Simulation summary

Cu<sub>3</sub>RbTeSe (P3m1) was studied in DFT (PBEsol), where its unit cell volume equals 169.8 Å³, its number of atoms in the cell equals 6 and its volume per atom equals 28.31 Å³.
Cr<sub>2</sub>TaC<sub>2</sub>P (P6<sub>3</sub>/mmc) was studied in r2SCAN meta-GGA, where its unit cell volume (12 atoms) equals 134.5 Å³.
Within DFT (PBE), SnCaAs<sub>2</sub> (I-42d) is found to have a unit cell volume (16 atoms) of 495.5 Å³.
Within DFT (PBE), GaAs is found to have a unit cell volume (8 atoms) of 191.9 Å³.
Within r2SCAN meta-GGA, Au<sub>2</sub>Ir<sub>2</sub>Cr<sub>3</sub> (I4/mmm) is found to have a unit cell volume of 208.5 Å³ and a number of atoms in the cell of 14.
CaAuAlSi2 (I-4m2) was studied in HSE12s, where its unit cell volume equals 187.4 Å³ and its number of atoms in the cell equals 10.
PtY<sub>2</sub>Ge (P2<sub>1</sub>/m) was studied in DFT (PBEsol), where its unit cell volume (Z = 2) equals 177.3 Å³.
Within DFT-LDA, Si<sub>4</sub>C<sub>3</sub>Ge (Pmm2) is found to have a unit cell volume (Z = 1) of 106.7 Å³ and a volume per atom of 13.34 Å³.
Within DFT (PBE), Hf<sub>2</sub>AsO<sub>2</sub>Cl (P2<sub>1</sub>) is found to have a unit cell volume of 194.4 Å³, a number of formula units Z of 2 and a volume per atom of 16.20 Å³.
Ga2TeSe (R3m) was studied in PET-OMat-S+D3(BJ) (machine-learned potential), where its unit cell volume (hexagonal axes) equals 325.8 Å³ and its number of formula units Z equals 3.
BiBaLi (P4/nmm) was studied in r2SCAN+rVV10, where its unit cell volume equals 193.3 Å³ and its number of formula units Z equals 2.
YLuO<sub>3</sub> (P2/m) was studied in r2SCAN meta-GGA, where its unit cell volume equals 131.1 Å³ and its number of atoms in the cell equals 10.
GaPd<sub>2</sub>Sc (P6<sub>3</sub>/mmc) was studied in MACE-MPA-0 (machine-learned potential), where its unit cell volume (Z = 2) equals 140.8 Å³.
Within r2SCAN meta-GGA, hexagonal Laves phase Os<sub>2</sub>La is found to have a unit cell volume (12 atoms) of 229.8 Å³.
AgRuO<sub>5</sub>P (Pnna) was studied in HSE06+D3, where its unit cell volume equals 807.0 Å³, its number of atoms in the cell equals 64 and its volume per atom equals 12.61 Å³.
Within PET-OMat-S (machine-learned potential), cubic perovskite Rh<sub>3</sub>YB is found to have a unit cell volume (5 atoms) of 73.95 Å³.
CdZnIr<sub>4</sub>Mg<sub>6</sub>Si<sub>4</sub> (Cm) was studied in DFT (PBEsol), where its unit cell volume equals 521.0 Å³ and its number of formula units Z equals 2.
SnZnCs<sub>2</sub>Te<sub>4</sub> (I-42m) was studied in PET-MAD-S 1.6 (machine-learned potential), where its unit cell volume (16 atoms) equals 619.3 Å³ and its volume per atom equals 38.71 Å³.
Within DFT (PBEsol), rock salt GeSe is found to have a unit cell volume of 171.3 Å³, a number of formula units Z of 4 and a volume per atom of 21.41 Å³.
NaAu (Fm-3m) was studied in PET-OMAD-S (machine-learned potential), where its unit cell volume equals 203.1 Å³ and its number of atoms in the cell equals 8.
FeNbScGe<sub>2</sub> (C2/m) was studied in DFT (PBEsol), where its unit cell volume (20 atoms) equals 315.5 Å³.
Within r2SCAN meta-GGA, KGaC<sub>2</sub>N<sub>4</sub> (I4/mcm) is found to have a unit cell volume of 489.6 Å³ and a number of atoms in the cell of 32.
Within PET-OMat-S (machine-learned potential), IrCo (P4mm) is found to have a unit cell volume of 102.3 Å³, a number of formula units Z of 4 and a volume per atom of 12.78 Å³.
Within DFT-LDA, In<sub>2</sub>HgSe<sub>2</sub> (R-3m) (remark: doubtful: it relaxed to a cell whose proportions differ from the given one's by over 8%) is found to have a unit cell volume (hexagonal axes, 15 atoms) of 409.7 Å³.
Within DFT-LDA, MoReTe4 (P-6m2) is found to have a unit cell volume (6 atoms) of 143.7 Å³ and a volume per atom of 23.95 Å³.
Within DFT (PBE), Pd is found to have a unit cell volume of 61.88 Å³ and a number of atoms in the cell of 4.
Within HSE06 hybrid DFT, Ga<sub>2</sub>InAsP<sub>2</sub> (Imm2) is found to have a unit cell volume of 273.7 Å³ and a number of atoms in the cell of 12.
Within r2SCAN meta-GGA, VTa<sub>3</sub>Ca<sub>3</sub>N<sub>8</sub> (R-3m) is found to have a unit cell volume (hexagonal axes, 45 atoms) of 557.1 Å³ and a volume per atom of 12.38 Å³.
hexagonal Y<sub>2</sub>O<sub>2</sub>S was studied in DFT (PBE), where its unit cell volume equals 82.95 Å³ and its number of atoms in the cell equals 5.
BiRbCs<sub>2</sub>F<sub>6</sub> (Fm-3m) was studied in PET-OMat-S (machine-learned potential), where its unit cell volume (40 atoms) equals 990.5 Å³.
Ag<sub>2</sub>Ti<sub>3</sub>Ge<sub>3</sub> (Cmcm) was studied in r2SCAN meta-GGA, where its unit cell volume equals 541.8 Å³, its number of atoms in the cell equals 32 and its volume per atom equals 16.93 Å³.
SiO<sub>2</sub> (P2<sub>1</sub>/c) was studied in r2SCAN+rVV10, where its unit cell volume (24 atoms) equals 335.0 Å³ and its volume per atom equals 13.96 Å³.